Computed values

compound & symmetry & case & theory & remark & highest optical phonon frequency at Γ [1/cm] \\
\hline
monoclinic C3H6S & P2_1/c & at p = 3 GPa & rVV10 & without LO-TO splitting & 3067 \\
Ti3NiAl2N & Fd-3m & - & r2SCAN meta-GGA & without LO-TO splitting & 549 \\
orthorhombic BaSrMgSbAs & Cmc2_1 & - & r2SCAN+rVV10 & without LO-TO splitting & 250 \\
orthorhombic C6H4Cl2N2Ni & Pnma & - & r2SCAN+rVV10 & has imaginary modes; without LO-TO splitting & 3218 \\
orthorhombic Pb2TiO4 & Pnma & - & r2SCAN meta-GGA & has imaginary modes; without LO-TO splitting & 734 \\
tetragonal Na2Mg2PAs & P4mm & - & PET-MAD-S 1.6 (machine-learned potential) & without LO-TO splitting & 346 \\
tetragonal Pd2PtAg & P4/mmm & - & DFT (PBEsol) & without LO-TO splitting & 205 \\
tetragonal CaLaRu2Sn2 & P4mm & - & rev-vdW-DF2 & without LO-TO splitting & 204 \\
hexagonal MgSnS2 & P6_3mc & - & r2SCAN+rVV10 & without LO-TO splitting & 378 \\
rhombohedral CdSn4S5 & R-3m & - & MACE-MPA-0 (machine-learned potential) & without LO-TO splitting & 234 \\
Ba3Pd2Ge4 & C2/m & - & MACE-MPA-0 (machine-learned potential) & without LO-TO splitting & 181 \\
Na3TeF & Pm-3m & -1.6% biaxial strain in the (001) plane & HSE06 hybrid DFT & without LO-TO splitting & 263 \\